At the r2SCAN level, Pb2 Sb2 Y1 (R-3m, no. 166) shows a total magnetic moment of 0.00 μB per formula unit.
According to r2SCAN, Al1 Fe3 Zr2 (P6<sub>3</sub>/mmc, no. 194) has a magnetic moment per formula unit of 0.00 μB.
According to PBE+U, Co1 F4 Sr1 (C2/c, no. 15) has a net moment of 0.00 μB/formula unit.
According to r²SCAN+rVV10, As4 In2 Mg1 Sn1 (I-42m, no. 121) has a magnetic moment of 0.00 μB/formula unit.